Within r²SCAN+rVV10, In2TiTe3 (P21/m) is found to have a unit cell volume of 348.3 Å³, a number of formula units Z of 2 and a volume per atom of 29.03 Å³.

Within SOGGA11, Ti₂MoZr₆N₃ (C2/m) is found to have a volume of the conventional unit cell (24 atoms) of 407.5 Å³.

Within r2SCAN meta-GGA, Cs₃ZnBr₅ (I4/mcm) is found to have a unit cell volume of 1425 Å³, a number of formula units Z of 4 and a volume per atom of 39.59 Å³.

Within DFT (PBEsol), TaAs₂ (C2/m) is found to have a conventional cell volume of 212.3 Å³, a number of formula units Z of 4 and a volume per atom of 17.69 Å³.